Calculated properties

YAuZn2Ga [I-4m2] / r2SCAN / minimum optical phonon frequency ω$_{min}$ at the Γ point (imaginary modes negative): 51.64 cm-1
Al$_5$P$_4$As [Imm2] / r2SCAN / minimum optical phonon frequency ω$_{min}$ at the Γ point (imaginary modes negative): 96.14 cm-1 / directionally averaged lattice thermal conductivity κ$_L$ at room temperature: 49.08 W/m·K / orientation-averaged phonon thermal conductivity at room temperature for isotopically pure material: 49.08 W/m·K
Rb$_5$InC$_2$O$_6$F$_2$ [Pm] / PBEsol / minimum optical phonon frequency ω$_{min}$ at the Γ point (imaginary modes negative): -85.20 cm-1 / ⟨ε$_∞$⟩: 2.746 / polarization-averaged long-wavelength refractive index: 1.657
SnPtO$_4$ [I4$_1$md] / r2SCAN / minimum optical phonon frequency ω$_{min}$ at the Γ point (imaginary modes negative): 49.49 cm-1